DFT results

SevenNet-l3i5+D3(BJ) (machine-learned potential) run on gamma-InSe in R3m finished: unit cell volume (hexagonal axes) = 357.4 Å³, number of formula units Z = 6
DFT-r2SCAN run on Ge3C in P-4m2 finished: unit cell volume = 67.70 Å³, number of formula units Z = 1, volume per atom = 16.92 Å³